DFT results

At the r2SCAN meta-GGA level, the (1 0 0) Ag8Ru8O27 surface (P1, #1) shows a specific surface energy of 0.72 J m⁻².
According to r²SCAN+U+rVV10, NiSnCl6 (P-31c, #163) has a magnitude of the Ni spin magnetic moment with spin-orbit coupling of 1.67 Bohr magnetons.
At the r2SCAN meta-GGA level, double perovskite LiLa2MoO6 (remark: the magnetic order is undecided) shows a max. atomic moment of 0.48 Bohr magnetons, a μ_0M of 0.09 T and a ferromagnetic stabilization energy relative to the lowest competing magnetic order of 2 meV per magnetic atom.
According to r²SCANh, Ta2VO6 (P42/mnm) (+1% biaxial strain in the (001) plane) (remark: not the ground state) has a magnetic moment of 0.33 μB/atom.